DFT results

According to r2SCAN meta-GGA, Y$_{2}$Co$_{3}$Al (P3$_{1}$21) has a density ρ of 6.33 g/cm3, an atomisation energy per atom of 4.53 eV per atom and a total DOS at the Fermi energy of 0.705 per eV per atom. According to r2SCAN+D4, Cu$_{2}$Al (R3m) has a density ρ of 6.85 g/cm3, a signed distance to the hull of all other phases (positive above) of 146 meV per atom and a total DOS at the Fermi energy of 0.29 per eV per atom. According to r2SCAN meta-GGA, U$_{3}$Be$_{2}$ (P6/mmm) has a density ρ of 15.89 g/cm3, a signed distance to the hull of all other phases (positive above) of 202 meV per atom, an atomisation energy per atom of 4.65 eV per atom and a total DOS at the Fermi energy of 1.13 per eV per atom. According to DFT (PBE), ZrBe$_{4}$C$_{3}$ (R$\bar{3}$m) has a density ρ of 4.01 g/cm3, a signed distance to the hull of all other phases (positive above) of 54 meV per atom, an atomisation energy per atom of 5.92 eV per atom and a total DOS at the Fermi energy of 0.08 per eV per atom. At the r2SCAN meta-GGA level, Sc$_{3}$In$_{3}$Sn$_{4}$ (Cmmm) shows a density ρ of 6.79 g/cm3, a signed distance to the hull of all other phases (positive above) of 41 meV per atom, an atomisation energy per atom of 3.63 eV per atom and a total DOS at the Fermi energy of 0.50 per eV per atom. According to DFT (PBEsol), hcp Y (P63/mmc) has a density ρ of 4.721 g/cm3, an avg. NN distance r$_{NN}$ of 3.475 angstrom, a unit cell dimension a of 3.602 angstrom, a c-axis length of 5.567 angstrom and a ⟨d$_{NN}$⟩ (Y site, 12-fold coordination) of 3.538 angstrom. Experimentally, it has a density of 4.5 g/cm³ (α, 300 K) and a = 3.646, c = 5.731 Å (hcp). According to r2SCAN+rVV10, stannite Cu2CdSiTe4 (I-42m) has a density ρ of 5.86 g/cm3, a signed distance to the hull of all other phases (positive above) of 6 meV per atom and an atomisation energy per atom of 3.26 eV per atom. In the lab, it shows a density of 5.8811 g/cm³ (tetragonal, calculated from X-ray cell). According to r2SCAN meta-GGA, SrGa$_{2}$ (P6/mmm) has a density ρ of 4.90 g/cm3, a signed distance to the hull of all other phases (positive above) of -55 meV per atom, an atomisation energy per atom of 3.09 eV per atom and a total DOS at the Fermi energy of 0.38 per eV per atom. At the r2SCAN meta-GGA level, KSb4F13 (I-4) shows a density ρ of 4.42 g/cm3, a signed distance to the hull of all other phases (positive above) of -11 meV per atom and an atomisation energy per atom of 3.83 eV per atom. When it is measured, the density is 4.32 g/cm³ (measured density). At the DFT (PBE) level, WRhB (Pnma) shows a density ρ of 13.95 g/cm3, a signed distance to the hull of all other phases (positive above) of 79 meV per atom, an atomisation energy per atom of 7.06 eV per atom and a total DOS at the Fermi energy of 0.28 per eV per atom. At the r2SCAN+U level, CsTiCl$_{3}$ (C2/m) shows a density ρ of 3.26 g/cm3. At the r2SCAN meta-GGA level, RbF (Pm-3m) shows a density ρ of 4.51 g/cm3 and an atomisation energy per atom of 3.63 eV per atom. Measurements on RbF (Fm-3m) find a cohesive energy of 717 kJ/mol (heats of formation). Measurements on RbF (NaCl structure, Fm-3m) find a density of 3.8665 g/cm³. According to r2SCAN+rVV10, Rb$_{2}$AuBr (Fm$\bar{3}$m) has a density ρ of 5.52 g/cm3 and an atomisation energy per atom of 2.83 eV per atom. According to r2SCAN meta-GGA, FeGaAs2 (I-42d) has a density ρ of 5.17 g/cm3, a signed distance to the hull of all other phases (positive above) of 172 meV per atom and an atomisation energy per atom of 3.42 eV per atom. At the r2SCAN meta-GGA level, Li2ZnSiS4 (I-4) shows a density ρ of 2.53 g/cm3, a signed distance to the hull of all other phases (positive above) of -24 meV per atom and an atomisation energy per atom of 3.81 eV per atom. At the r2SCAN meta-GGA level, UZr$_{3}$C$_{4}$ (I4/mmm) shows a density ρ of 8.50 g/cm3, a signed distance to the hull of all other phases (positive above) of 14 meV per atom, an atomisation energy per atom of 7.45 eV per atom and a total DOS at the Fermi energy of 0.47 per eV per atom. At the r2SCAN meta-GGA level, RbCl3 (Pa-3) shows a density ρ of 2.41 g/cm3, a signed distance to the hull of all other phases (positive above) of 13 meV per atom and an atomisation energy per atom of 2.37 eV per atom. According to r2SCAN+rVV10, Rb2PtBr4 (P4/mmm) has a density ρ of 4.55 g/cm3, a signed distance to the hull of all other phases (positive above) of 46 meV per atom and an atomisation energy per atom of 3.24 eV per atom. According to r2SCAN meta-GGA, GdAlB4 (Cmmm) has a density ρ of 6.09 g/cm3, a signed distance to the hull of all other phases (positive above) of 32 meV per atom, an atomisation energy per atom of 5.90 eV per atom and a total DOS at the Fermi energy of 0.12 per eV per atom. At the DFT (PBEsol) level, HgIn (R$\bar{3}$m) shows a density ρ of 10.64 g/cm3 and a total DOS at the Fermi energy of 0.41 per eV per atom. At the r2SCAN+U level, KFeO$_{2}$ (C2/c) shows a density ρ of 2.98 g/cm3. According to r2SCAN meta-GGA, Pd$_{5}$SbP (P4/mmm) has a density ρ of 10.29 g/cm3, a signed distance to the hull of all other phases (positive above) of 8 meV per atom, an atomisation energy per atom of 4.25 eV per atom and a total DOS at the Fermi energy of 0.60 per eV per atom. According to DFT (PBEsol), B2 RuAl (Pm$\bar{3}$m) has a density ρ of 8.07 g/cm3 and a total DOS at the Fermi energy of 0.79 per eV per atom. In experiments on it, the density is 7.87 g/cm³ (CsCl type (B2), theoretical density). According to DFT (PBE), Tl$_{2}$TiO$_{3}$ (Cmcm) has a density ρ of 7.91 g/cm3, a signed distance to the hull of all other phases (positive above) of 80 meV per atom and an atomisation energy per atom of 4.94 eV per atom.